{"formula": "double perovskite LiLa2NbO6", "xc": "SevenNet-0 (machine-learned potential)", "unit cell volume [Å³]": 266.5, "number of formula units Z": 2, "volume per atom [Å³]": 13.32}
{"formula": "Mg2Sc2Pd5Pt7", "sg": "#121", "xc": "HSE06", "unit cell volume (32 atoms) [Å³]": 493.3}